1. Cr3B4 (space group #71), dilute Cu dopant: r²SCAN (remark: it replaces Cr) heat of solution at saturation 0.91 eV, change of volume 0.1 Å³ per solute atom
2. C11H13FO4 (space group #5): r2SCAN+rVV10 shifted to the HSE06 gap onset of direct absorption at 1 per μm 5.19 eV, computed onset above band gap 0.01 eV, onset of direct absorption at 10 per μm 5.19 eV, direct absorption at 589 nm 0.00 per μm, efficiency of an ideal solar cell 0.5 μm thick by direct absorption 0.0 %